DFT results

With r²SCAN, we obtain for ordered Cd0.625Hg0.375S (P3m1, #156) (under biaxial strain of -3% in the (0001) plane) a lowest zone-centre optic mode frequency (negative when imaginary) of 14.72 1/cm. Calculations on V3Pd7 (C2/m) with r²SCAN yield a cell volume per atom of 14.6 Å3/atom. With r²SCAN+rVV10 shifted to the HSE06 gap, we obtain for CsMnSbS3 (Cmcm, #63) a long-wavelength refractive index of 3.13, a high-frequency dielectric constant of 9.78, a refractive index at a wavelength of 589 nm of 2.62, a double refraction at long wavelengths of 1.453, a double refraction for 589 nm light of 1.317 and a direct-transition absorption onset at α = 1 × 10⁴ cm⁻¹ of 0.99 eV. Calculations on Ag5BrCl5 (C2/m, #12) with r²SCAN yield a computed bandgap energy of 0.00 eV. Calculations on intermetallic Ti5Ta5Mo2 (C2/m, #12) with r²SCAN yield an average net Bader charge per Ti atom of 0.99 e, an average net Bader charge per Ta atom of -0.42 e and an average net Bader charge per Mo atom of -1.43 e. With r²SCAN, we obtain for intermetallic NiPd6Cu5 (Cmmm, #65) a spontaneous magnetization of 0.13 T and a spin polarization P at the Fermi energy of -29 %. Calculations on the rubidium gadolinium telluride RbGdTe4 (P4/nbm, #125) with r²SCAN+rVV10 yield a ratio of bulk modulus to shear modulus of 1.61, a longitudinal elastic wave velocity (v_l) of 3.08 km s⁻¹, a shear-wave speed c_s of 1.79 km s⁻¹, a Debye-averaged speed of sound of 1.99 km s⁻¹, a θ_D of 181 K and an amorphous limit of the lattice thermal conductivity of 0.34 W m-1 K-1. With r²SCAN+rVV10, we obtain for SnP2S6 (R3, #146) (at T = 300 K) a median speed of heat-carrying phonons along the lowest-κ direction of 1.7 km s⁻¹ and a median relaxation time of heat-carrying phonons along the lowest-κ direction of 37 ps. Calculations on NaAl3Si2F18 (P-3m1) with r²SCAN yield a bulk modulus of 29 GPa. Calculations on the copper magnesium manganese oxide CuMg14MnO16 (Pmmm, #47) with r²SCAN+U yield an enthalpy of formation of -2.83 eV/atom. With r²SCAN+rVV10, we obtain for the praseodymium uranium selenide Pr2USe5 (Pnma, #62) (remark: 4f levels left out) an energy above the ground-state hull of 0.0 meV/atom, a crystal density of 7.32 g/cm³, a non-4f contribution to the total magnetic moment of 0.00 μB per formula unit and a formation energy with SOC of -1.977 eV/atom. Calculations on the lithium lutetium bromide Li3LuBr6 (C2/c, #15) with r²SCAN+rVV10 yield an electron m* at 5° relative to the a axis of 1.1 mₑ, an electron effective mass m_e* along the b direction of 1.2 mₑ and an electron effective mass at 5° from the normal to the ab plane of 1.3 mₑ. Calculations on the ruthenium iridium zinc germanide RuIrZnGe (F-43m, #216) with r²SCAN yield a cell volume per atom of 13.5 Å3/atom. With r²SCAN+U, we obtain for the calcium tungsten oxide Ca2W3O8 (Cm, #8) (remark: without LO-TO splitting) a highest Γ-point phonon frequency of 741 1/cm. Calculations on Ba2PdZn5 (Cmcm) with r²SCAN yield an absorptive part of the interband relative permittivity at 3 eV of 8.1 and an absorptive part of the interband relative permittivity at 5 eV of 3.4. Calculations on intermetallic Pd7Cd (Fm-3m, #225) (under biaxial strain of +2.4% in the (110) plane) with HISS yield a cell volume per atom of 15.7 Å3/atom.